Rb2In2(Te4O10)(TeO3)2 [P-1, No. 2] by DFT (r2SCAN) => formation energy -1.4 eV per atom
Y4C3 [I-43d, No. 220] by DFT (r2SCAN) (remark: signs depend on the cell's orientation) => piezoelectric strain coefficient (d14) 101 pC/N
ordered Mg0.8Zn0.2Se [R3m, No. 160], electrons as charge carriers by HSE06 + spin-orbit coupling => Seebeck coefficient at 300 K (doping 1e+18 per cm³) -288 μV/K, Seebeck coefficient at 300 K (doping 1e+19 per cm³) -117 μV/K, Seebeck coefficient at 300 K (doping 1e+20 per cm³) -29 μV/K
TlAs [C2/m], (201) surface by RPBE => surface energy 0.0 J/m²
YbNiCu4 [F-43m, No. 216] by DFT (r2SCAN) => interband ε2 (3 eV) 9.1, interband ε2 (5 eV) 8.2
Hf3Cu4Si2 [P-62m, No. 189] by DFT (r2SCAN) => interband ε2 (0.5 eV) 36, interband ε2 (0.75 eV) 30, interband ε2 (1 eV) 27, interband ε2 (1.25 eV) 23, interband ε2 (1.5 eV) 21, interband ε2 (2 eV) 22
AgMg2WO6 [P1, No. 1] by DFT (r2SCAN) => bulk over shear modulus 2.41, longitudinal sound speed 5.65 km/s, transverse sound speed 2.92 km/s, mean sound speed 3.27 km/s, Debye temperature 433 K, minimum lattice thermal conductivity 1.3 W/(m K)
Cs2LiNp2S6 [C2/m, No. 12] by r2SCAN+rVV10 => volume 30 Å³ per atom
ZnFe2Se4 [C2/m] by DFT (r2SCAN) (remark: doubtful: the cell isn't fully relaxed) => lowest optical phonon at the zone centre (negative if imaginary) -459.7 cm⁻¹
Pr2Sn2O7 [Fd-3m] by DFT (r2SCAN) (remark: 4f levels left out) => energy above hull 0.0 meV/atom, density 6.90 g/cm³, formation energy with spin-orbit coupling -2.750 eV/atom
MgCdSe2 [R3m], electrons by r2SCAN + spin-orbit coupling => Seebeck coefficient at 600 K (doping 1e+18 per cm³) -351 μV/K, Seebeck coefficient at 600 K (doping 1e+19 per cm³) -168 μV/K, Seebeck coefficient at 600 K (doping 1e+20 per cm³) -52 μV/K
La4RhGa [C2/c, No. 15] by DFT (r2SCAN) => electrons per atom (filled shells, La 5d) 2.2, band centre from the Fermi level (filled shells, La 5d) -1.45 eV, electrons per atom (filled shells, La 4f) 0.2, band centre from the Fermi level (filled shells, La 4f) -1.35 eV, electrons per atom (filled shells, Rh 4d) 8.2, band centre from the Fermi level (filled shells, Rh 4d) -2.74 eV
ZnNiF4 [P-1, No. 2] by r2SCAN+U => elastic constant (C24) 15.0 GPa, elastic constant (C25) 8.4 GPa, elastic constant (C26) -10.4 GPa, elastic constant (C34) 11.0 GPa, elastic constant (C35) 10.7 GPa, elastic constant (C36) -13.5 GPa
CsGeSbBr6 [P312, No. 149], in the CsSnSbBr6 lattice by HSE06+BSE => binding energy of the lowest direct exciton 1.038 eV
Zr3SSe5 [P3m1, No. 156] by r2SCAN+D3(BJ) => lowest optical phonon at the zone centre (negative if imaginary) 21.26 cm⁻¹
Sr2Ir2In [C2/c, No. 15] by DFT (r2SCAN) => elastic constant (C11) 120 GPa, elastic constant (C12) 45.7 GPa, elastic constant (C13) 67.5 GPa, elastic constant (C22) 94.8 GPa, elastic constant (C23) 46.9 GPa, elastic constant (C33) 124 GPa
KYNb6F18 [R3, No. 146] by DFT (r2SCAN) => electrons per atom (filled shells, F 2p) 5.5, band centre from the valence band top (filled shells, F 2p) -6.62 eV
Cs4CrS4 [P4_2/nmc, No. 137] by r2SCAN+rVV10 => electron density of states mass 5.8 m_e, effective density of conduction states at 300 K 3.5e+20 per cm³, distance to the next conduction band of its spin 0.00 eV, hole mass 6.6 m_e, hole density of states mass 5.0 m_e, effective density of valence states at 300 K 2.8e+20 per cm³
AgPuMo2O8 [I-4] by hybrid DFT (HSE06) => computed band gap 2.3 eV
C20H8Cl4N2 [P2_1/c, No. 14], under 1 GPa pressure by r2SCAN+D3(BJ) => longest distance from Cl to its first shell of neighbours 1.719 Å, change in volume -6.196 %
Zr2TaPd [P4/mmm, No. 123] by DFT (r2SCAN) => electrons per atom (filled shells, Zr 4d) 3.0, band centre from the Fermi level (filled shells, Zr 4d) -1.95 eV, electrons per atom (filled shells, Ta 5d) 4.0, band centre from the Fermi level (filled shells, Ta 5d) -1.56 eV, electrons per atom (filled shells, Pd 4d) 9.2, band centre from the Fermi level (filled shells, Pd 4d) -3.81 eV
Sc6As2PTe3 [C2/m, No. 12] by DFT (r2SCAN) => field gradient Vzz (As) 0.63 ×10²¹ V/m², field gradient's asymmetry (As) 0.57, quadrupole coupling size (As) 4.76 MHz, highest NQR line (As) 2.50 MHz, field gradient Vzz (P) -0.44 ×10²¹ V/m², field gradient's asymmetry (P) 0.15
Ca8Pd2Au [Cm] by DFT (r2SCAN) => states at the Fermi level 0.63 per eV per atom
La2Si [Pnma] by DFT (r2SCAN) => field gradient Vzz (Si) -1.08 ×10²¹ V/m², field gradient's asymmetry (Si) 0.86